Calculated properties

- tetragonal Mn1 Ni12 Sn3 in P4/mmm: r2SCAN plasma frequency 2.71 eV, rms Fermi velocity ⟨v_F²⟩^(1/2) 2.23 ×10⁵ m/s, ρλ 19.5 ×10⁻¹⁶ Ω m², minimum plasma energy ħω_p 2.26 eV, ωp,max 2.91 eV, figure of merit ρλ along the optimal transport axis 17.1 ×10⁻¹⁶ Ω m²
- tetragonal Co4 Fe3 Rh1 in P4/mmm: r2SCAN plasma frequency 5.96 eV, rms Fermi velocity ⟨v_F²⟩^(1/2) 4.65 ×10⁵ m/s, ρλ 8.70 ×10⁻¹⁶ Ω m², minimum plasma energy ħω_p 5.88 eV, ωp,max 6.11 eV, figure of merit ρλ along the optimal transport axis 8.43 ×10⁻¹⁶ Ω m²
- orthorhombic LaCu6: r2SCAN plasma frequency 3.30 eV, rms Fermi velocity ⟨v_F²⟩^(1/2) 3.73 ×10⁵ m/s, ρλ 18.6 ×10⁻¹⁶ Ω m², minimum plasma energy ħω_p 3.06 eV, ωp,max 3.66 eV, figure of merit ρλ along the optimal transport axis 15.5 ×10⁻¹⁶ Ω m²
- monoclinic Au1 Ba1 Se3 in P2_1/m: r²SCAN+rVV10 plasma frequency 3.06 eV, rms Fermi velocity ⟨v_F²⟩^(1/2) 10.3 ×10⁵ m/s, ρλ 54.3 ×10⁻¹⁶ Ω m², minimum plasma energy ħω_p 0.20 eV, ωp,max 5.29 eV, figure of merit ρλ along the optimal transport axis 18.2 ×10⁻¹⁶ Ω m²
- rhombohedral Ba1 Ga2 Mg2 Pd2 in R-3m: r2SCAN plasma frequency 4.79 eV, rms Fermi velocity ⟨v_F²⟩^(1/2) 6.01 ×10⁵ m/s, ρλ 13.9 ×10⁻¹⁶ Ω m², minimum plasma energy ħω_p 2.91 eV, ωp,max 5.49 eV, figure of merit ρλ along the optimal transport axis 11.0 ×10⁻¹⁶ Ω m²
- hexagonal Au1 Sb1 Y1 in P6_3/mmc: r2SCAN plasma frequency 0.68 eV, rms Fermi velocity ⟨v_F²⟩^(1/2) 3.60 ×10⁵ m/s, ρλ 436 ×10⁻¹⁶ Ω m², minimum plasma energy ħω_p 0.60 eV, ωp,max 0.71 eV, figure of merit ρλ along the optimal transport axis 404 ×10⁻¹⁶ Ω m²
- orthorhombic La1 Sn2 Sr1 in Pmc2_1: r2SCAN plasma frequency 2.30 eV, rms Fermi velocity ⟨v_F²⟩^(1/2) 3.25 ×10⁵ m/s, ρλ 34.4 ×10⁻¹⁶ Ω m², minimum plasma energy ħω_p 1.39 eV, ωp,max 3.43 eV, figure of merit ρλ along the optimal transport axis 17.0 ×10⁻¹⁶ Ω m²
- orthorhombic Cu2 Rh1 Zn3 in Cmmm: r2SCAN plasma frequency 5.74 eV, rms Fermi velocity ⟨v_F²⟩^(1/2) 7.01 ×10⁵ m/s, ρλ 11.8 ×10⁻¹⁶ Ω m², minimum plasma energy ħω_p 5.26 eV, ωp,max 6.44 eV, figure of merit ρλ along the optimal transport axis 9.75 ×10⁻¹⁶ Ω m²
- orthorhombic P4 Pd4 Y3 in Immm: r2SCAN plasma frequency 2.97 eV, rms Fermi velocity ⟨v_F²⟩^(1/2) 3.89 ×10⁵ m/s, ρλ 23.6 ×10⁻¹⁶ Ω m², minimum plasma energy ħω_p 2.24 eV, ωp,max 3.55 eV, figure of merit ρλ along the optimal transport axis 17.9 ×10⁻¹⁶ Ω m²
- orthorhombic Ca1 Ga1 Ge1 Y1 in Amm2: r2SCAN plasma frequency 2.83 eV, rms Fermi velocity ⟨v_F²⟩^(1/2) 3.82 ×10⁵ m/s, ρλ 25.2 ×10⁻¹⁶ Ω m², minimum plasma energy ħω_p 2.24 eV, ωp,max 3.11 eV, figure of merit ρλ along the optimal transport axis 21.8 ×10⁻¹⁶ Ω m²
- tetragonal B2 Co5 Mg2 Sn1 in P4/mbm: r2SCAN plasma frequency 2.06 eV, rms Fermi velocity ⟨v_F²⟩^(1/2) 2.56 ×10⁵ m/s, ρλ 33.5 ×10⁻¹⁶ Ω m², minimum plasma energy ħω_p 1.57 eV, ωp,max 2.79 eV, figure of merit ρλ along the optimal transport axis 19.1 ×10⁻¹⁶ Ω m²
- tetragonal Ca2 In2 N1 Sr2 in I4_1/amd: r2SCAN plasma frequency 2.42 eV, rms Fermi velocity ⟨v_F²⟩^(1/2) 3.76 ×10⁵ m/s, ρλ 34.6 ×10⁻¹⁶ Ω m², minimum plasma energy ħω_p 0.51 eV, ωp,max 2.94 eV, figure of merit ρλ along the optimal transport axis 23.4 ×10⁻¹⁶ Ω m²
- orthorhombic Ni2 Se2 Y7 in Imm2: r2SCAN plasma frequency 1.93 eV, rms Fermi velocity ⟨v_F²⟩^(1/2) 2.30 ×10⁵ m/s, ρλ 33.3 ×10⁻¹⁶ Ω m², minimum plasma energy ħω_p 1.01 eV, ωp,max 2.99 eV, figure of merit ρλ along the optimal transport axis 14.9 ×10⁻¹⁶ Ω m²
- cubic Ni6 Sn1 Y12 in Im-3: r2SCAN plasma frequency 1.75 eV, rms Fermi velocity ⟨v_F²⟩^(1/2) 1.83 ×10⁵ m/s, ρλ 32.3 ×10⁻¹⁶ Ω m², degree of transport spin polarisation 1 %
- monoclinic C3 Ga1 Ti6 in P2_1/m: r2SCAN plasma frequency 2.04 eV, rms Fermi velocity ⟨v_F²⟩^(1/2) 2.12 ×10⁵ m/s, ρλ 26.9 ×10⁻¹⁶ Ω m², minimum plasma energy ħω_p 1.42 eV, ωp,max 2.69 eV, figure of merit ρλ along the optimal transport axis 16.6 ×10⁻¹⁶ Ω m²
- orthorhombic Nb1 P1 Ru1 in Pnma: r2SCAN plasma frequency 1.94 eV, rms Fermi velocity ⟨v_F²⟩^(1/2) 3.07 ×10⁵ m/s, ρλ 41.5 ×10⁻¹⁶ Ω m², minimum plasma energy ħω_p 1.51 eV, ωp,max 2.13 eV, figure of merit ρλ along the optimal transport axis 32.4 ×10⁻¹⁶ Ω m²
- monoclinic N3 Sc2 Sn3 Zr4 in C2/c: r2SCAN plasma frequency 3.93 eV, rms Fermi velocity ⟨v_F²⟩^(1/2) 4.85 ×10⁵ m/s, ρλ 17.2 ×10⁻¹⁶ Ω m², minimum plasma energy ħω_p 2.71 eV, ωp,max 4.43 eV, figure of merit ρλ along the optimal transport axis 14.4 ×10⁻¹⁶ Ω m²
- Pd2PtAg2 in R-3m: r2SCAN plasma frequency 5.98 eV, rms Fermi velocity ⟨v_F²⟩^(1/2) 5.57 ×10⁵ m/s, ρλ 8.87 ×10⁻¹⁶ Ω m², minimum plasma energy ħω_p 5.07 eV, ωp,max 6.39 eV, figure of merit ρλ along the optimal transport axis 7.35 ×10⁻¹⁶ Ω m²
- tetragonal Ge1 Rh5 Sn1 in P4/mmm: r2SCAN plasma frequency 4.44 eV, rms Fermi velocity ⟨v_F²⟩^(1/2) 3.85 ×10⁵ m/s, ρλ 10.4 ×10⁻¹⁶ Ω m², minimum plasma energy ħω_p 4.42 eV, ωp,max 4.45 eV, figure of merit ρλ along the optimal transport axis 9.77 ×10⁻¹⁶ Ω m²
- monoclinic Co1 Ni6 Zn3 in P2_1/m: r2SCAN plasma frequency 4.40 eV, rms Fermi velocity ⟨v_F²⟩^(1/2) 3.48 ×10⁵ m/s, ρλ 12.5 ×10⁻¹⁶ Ω m², minimum plasma energy ħω_p 3.92 eV, ωp,max 4.72 eV, figure of merit ρλ along the optimal transport axis 10.8 ×10⁻¹⁶ Ω m²
- hexagonal Al1 N2 Sn1 Ti4 in P-6m2: r2SCAN plasma frequency 3.97 eV, rms Fermi velocity ⟨v_F²⟩^(1/2) 4.21 ×10⁵ m/s, ρλ 14.6 ×10⁻¹⁶ Ω m², minimum plasma energy ħω_p 2.53 eV, ωp,max 4.52 eV, figure of merit ρλ along the optimal transport axis 12.1 ×10⁻¹⁶ Ω m²
- monoclinic C3 Cu3 Sc2 V4 in C2/c: r2SCAN plasma frequency 2.69 eV, rms Fermi velocity ⟨v_F²⟩^(1/2) 2.09 ×10⁵ m/s, ρλ 15.1 ×10⁻¹⁶ Ω m², minimum plasma energy ħω_p 2.29 eV, ωp,max 3.01 eV, figure of merit ρλ along the optimal transport axis 12.4 ×10⁻¹⁶ Ω m²
- orthorhombic Al3 Cu2 Hf1 Ni1 Y2 in Amm2: r2SCAN plasma frequency 3.48 eV, rms Fermi velocity ⟨v_F²⟩^(1/2) 3.53 ×10⁵ m/s, ρλ 15.0 ×10⁻¹⁶ Ω m², minimum plasma energy ħω_p 3.00 eV, ωp,max 4.24 eV, figure of merit ρλ along the optimal transport axis 9.70 ×10⁻¹⁶ Ω m²
- monoclinic B1 Ge1 Ni4 in C2/c: r2SCAN plasma frequency 4.28 eV, rms Fermi velocity ⟨v_F²⟩^(1/2) 3.70 ×10⁵ m/s, ρλ 10.3 ×10⁻¹⁶ Ω m², minimum plasma energy ħω_p 3.95 eV, ωp,max 4.72 eV, figure of merit ρλ along the optimal transport axis 8.16 ×10⁻¹⁶ Ω m²